DFT results

With DFT (r2SCAN), we obtain for orthorhombic Pt3Zn5 [Cmmm, No. 65] an elastic shear modulus of 56.8 GPa, a Young's modulus (Y) of 153 GPa, a Poisson's ratio (μ) of 0.35, a ρ_calc of 13.4 g/cc, a bulk modulus −V(∂P/∂V) of 170 GPa and a universal anisotropic index of 0.48.
Calculations on orthorhombic Zr3RhPt2ZnIn2 [Amm2, No. 38] with DFT (r2SCAN) yield an elastic shear modulus of 44.3 GPa, a Young's modulus (Y) of 120 GPa, a Poisson's ratio (μ) of 0.36, a ρ_calc of 10.5 g/cc, a bulk modulus −V(∂P/∂V) of 136 GPa and a universal anisotropic index of 2.8.
With DFT (r2SCAN), we obtain for triclinic La4As2O4S5 [P1, No. 1] an elastic shear modulus of 21.6 GPa, a Young's modulus (Y) of 57.4 GPa, a Poisson's ratio (μ) of 0.33, a ρ_calc of 4.89 g/cc, a bulk modulus −V(∂P/∂V) of 51.3 GPa and a universal anisotropic index of 3.3.
With DFT (r2SCAN), we obtain for ScAu [P21/m] an elastic shear modulus of 26.7 GPa, a Young's modulus (Y) of 73.8 GPa, a Poisson's ratio (μ) of 0.38, a ρ_calc of 10.1 g/cc, a bulk modulus −V(∂P/∂V) of 95.3 GPa and a universal anisotropic index of 5.0.
Calculations on C12H8Cl2N2Pb [C2/c] with r2SCAN+rVV10 yield an elastic shear modulus of 4.2 GPa, a Young's modulus (Y) of 11.4 GPa, a Poisson's ratio (μ) of 0.35, a ρ_calc of 2.45 g/cc, a bulk modulus −V(∂P/∂V) of 11.3 GPa and a universal anisotropic index of 4.0.
With DFT (r2SCAN), we obtain for tetragonal Mg2Ir2Al [P4/mbm, No. 127] an elastic shear modulus of 60.8 GPa, a Young's modulus (Y) of 158 GPa, a Poisson's ratio (μ) of 0.30, a ρ_calc of 9.13 g/cc, a bulk modulus −V(∂P/∂V) of 125 GPa and a universal anisotropic index of 0.92.
Calculations on tetragonal Ni9Ge2S2 [I-4m2, No. 119] with DFT (r2SCAN) yield an elastic shear modulus of 70.3 GPa, a Young's modulus (Y) of 186 GPa, a Poisson's ratio (μ) of 0.32, a ρ_calc of 7.89 g/cc, a bulk modulus −V(∂P/∂V) of 177 GPa and a universal anisotropic index of 0.08.
Calculations on orthorhombic La3Ir4Ge4 [Immm, No. 71] with DFT (r2SCAN) yield an elastic shear modulus of 52.4 GPa, a Young's modulus (Y) of 139 GPa, a Poisson's ratio (μ) of 0.33, a ρ_calc of 10.8 g/cc, a bulk modulus −V(∂P/∂V) of 132 GPa and a universal anisotropic index of 0.20.
Calculations on triclinic AgMoF6 [P-1, No. 2] with r2SCAN+U yield an elastic shear modulus of 4.7 GPa, a Young's modulus (Y) of 12.6 GPa, a Poisson's ratio (μ) of 0.35, a ρ_calc of 4.26 g/cc, a bulk modulus −V(∂P/∂V) of 13.4 GPa and a universal anisotropic index of 7.0.
Calculations on cubic Ho4RhCd [F-43m, No. 216] with DFT (r2SCAN) yield an elastic shear modulus of 29.2 GPa, a Young's modulus (Y) of 76.1 GPa, a Poisson's ratio (μ) of 0.30, a ρ_calc of 9.55 g/cc, a bulk modulus −V(∂P/∂V) of 64.3 GPa and a universal anisotropic index of 0.02.
Calculations on tetragonal W8Cr [I4/mmm, No. 139] with DFT (r2SCAN) yield an elastic shear modulus of 156 GPa, a Young's modulus (Y) of 401 GPa, a Poisson's ratio (μ) of 0.29, a ρ_calc of 18.2 g/cc, a bulk modulus −V(∂P/∂V) of 312 GPa and a universal anisotropic index of 0.03.
With DFT (r2SCAN), we obtain for cubic HfMoZn4 [F-43m, No. 216] an elastic shear modulus of 93.3 GPa, a Young's modulus (Y) of 232 GPa, a Poisson's ratio (μ) of 0.25, a ρ_calc of 10.1 g/cc, a bulk modulus −V(∂P/∂V) of 153 GPa and a universal anisotropic index of 0.00.